First-principles data

W₃Sr₂Na₂O₁₂ (R32)
functional: HSE06 hybrid DFT
volume of the conventional unit cell (hexagonal axes, Z = 3): 1203 Å³
volume per atom: 21.11 Å³

Ge₅SiN₈ (F-43m)
functional: SevenNet-0 (machine-learned potential)
volume of the conventional unit cell (56 atoms): 556.7 Å³

NP-SnPtLa
functional: DFT (PBE)
volume of the conventional unit cell: 293.5 Å³
number of formula units Z: 4

Nb₂TeSI₂ (Imm2)
functional: r2SCAN+rVV10
volume of the conventional unit cell (Z = 4): 648.7 Å³
volume per atom: 27.03 Å³

Ni₉Nb₄Ti₂ (C2/m)
functional: r2SCAN meta-GGA
volume of the conventional unit cell: 393.7 Å³
number of atoms in the cell: 30

AlZr2Ti (P4/mmm)
functional: DFT-LDA
volume of the conventional unit cell: 74.89 Å³
number of atoms in the cell: 4

Cu3Zn2Al5 (Cm)
functional: DFT (PBEsol)
volume of the conventional unit cell (20 atoms): 290.1 Å³

high-pressure clinoenstatite (MgSiO₃) (C2/c)
functional: CHGNet 0.3.0 (machine-learned potential)
volume of the conventional unit cell: 417.9 Å³
number of formula units Z: 8
volume per atom: 10.45 Å³

Sn₂Te₅ (C2/m)
functional: r2SCAN meta-GGA
volume of the conventional unit cell (Z = 2): 450.2 Å³

GaV₂B (Cmcm)
functional: r2SCAN meta-GGA
volume of the conventional unit cell (16 atoms): 183.5 Å³
volume per atom: 11.47 Å³

Al₃P₂As (Imm2)
functional: DFT (PBEsol)
volume of the conventional unit cell (12 atoms): 254.6 Å³

BeSiSb₂ (Pmm2)
functional: DFT (PBEsol)
volume of the conventional unit cell (4 atoms): 96.96 Å³